Calculated properties

Co3Sn2Ge (P6/mmm)
functional: DFT (r2SCAN)
cell volume V (Z = 1): 97.50 Å³

Rb2EuZn7 (Cmcm)
functional: PBE+U
cell volume V: 1098 Å³
number of atoms in the cell: 40

Al2O3 (P3121)
functional: PET-OMAD-S (machine-learned potential)
cell volume V (15 atoms): 184.0 Å³

BaRuO4 (Pnma)
functional: DFT (r2SCAN)
cell volume V (Z = 4): 397.2 Å³

fcc Cu
functional: GFN1-xTB (tight binding)
cell volume V: 55.90 Å³
number of atoms in the cell: 4

Ca2HgO3 (Immm)
functional: MACE-MPA-0 (machine-learned potential)
cell volume V (12 atoms): 172.7 Å³

Tl3LaPu2Se6 (C2/m)
functional: r2SCAN+rVV10
cell volume V (24 atoms): 731.5 Å³

Y2CuAl3 (P3m1)
functional: SG4
cell volume V (6 atoms): 120.5 Å³

LaScAl2O6 (I-42m)
functional: DFT (r2SCAN)
cell volume V: 203.5 Å³
number of formula units Z: 2

CuBiTe3 (Cmc21)
functional: vdW-DF3-opt2
cell volume V (20 atoms): 644.1 Å³
volume per atom: 32.21 Å³

tetragonal WO3 (P4/nmm)
functional: GAM
cell volume V (8 atoms): 117.2 Å³

perovskite CaZrS3 (Pnma)
functional: r2SCANh
cell volume V (20 atoms): 444.2 Å³

Sn2Se (P63/mmc)
functional: DFT (PBEsol)
cell volume V (6 atoms): 153.4 Å³

Cs2Na2Cd2Te3Se (C2)
functional: PET-OMAD-S (machine-learned potential)
cell volume V: 674.5 Å³
number of formula units Z: 2

rhombohedral LaCuO3
functional: r2SCAN+U
cell volume V (hexagonal axes, 30 atoms): 346.2 Å³

Rh2CrGa (P4/mmm)
functional: DFT (r2SCAN)
cell volume V (Z = 1): 54.68 Å³

ordered Ta0.5Nb0.5Fe2 (P-3m1)
functional: DFT (r2SCAN)
cell volume V: 162.9 Å³
number of atoms in the cell: 12

YScSb2O8 (I-4m2)
functional: hybrid DFT (HSE06)
cell volume V (24 atoms): 330.8 Å³

Ni9Zn3O16 (C2)
functional: PBE+U
cell volume V: 570.6 Å³
number of atoms in the cell: 56

Ge4BiSb3Te10 (Pm)
functional: DFT (PBEsol)
remark: doubtful: the k-mesh, or the interpolation on it, may be too coarse
cell volume V: 550.7 Å³
number of atoms in the cell: 18

Ti3Pd2PtIn3 (P-62m)
functional: HISS
remark: doubtful
cell volume V (Z = 1): 160.6 Å³

CuLaPd (P-62m)
functional: DFT (r2SCAN)
cell volume V (Z = 3): 188.0 Å³

GaGeSe (P63mc)
functional: r2SCAN+rVV10
cell volume V (Z = 4): 288.6 Å³

Ti2N (Cmcm)
functional: DFT (r2SCAN)
cell volume V (12 atoms): 145.8 Å³

NaAlSnPbO6 (R3)
functional: DFT (LDA)
cell volume V (hexagonal axes): 344.3 Å³
number of atoms in the cell: 30

CoIrAl2 (I4/mmm)
functional: PET-OMat-S (machine-learned potential)
cell volume V: 204.6 Å³
number of atoms in the cell: 16
volume per atom: 12.79 Å³

Fe3Cu3Sn2 (P-6m2)
functional: MACE-MPA-0 (machine-learned potential)
cell volume V: 114.6 Å³
number of atoms in the cell: 8

SiC (P3m1)
functional: non-SCC DFTB (tight binding)
cell volume V (10 atoms): 105.4 Å³
volume per atom: 10.54 Å³

SiAs2S5 (C2)
functional: r2SCAN+rVV10
cell volume V (Z = 2): 408.3 Å³

Cr4AlC2P (P-6m2)
functional: DFT (r2SCAN)
cell volume V: 89.20 Å³
number of atoms in the cell: 8

ZrNb2TaSi8 (C222)
functional: DFT (r2SCAN)
cell volume V (Z = 2): 360.5 Å³
volume per atom: 15.02 Å³

K2NiF4-type Sr2ZrO4
functional: DFT (r2SCAN)
cell volume V: 217.3 Å³
number of formula units Z: 2
volume per atom: 15.52 Å³